Computed values

Ti2AlC (0001) (P6_3/mmc)/Cu (100) (Fm-3m) stack, coincidence cell 3 by r2SCAN+rVV10 → work per unit area to separate the interface into two free surfaces 4.31 J/m^2, minimum distance across the interface d_min 2.55 Å, ΔΦ (Ti2AlC relative to Cu) 0.189 eV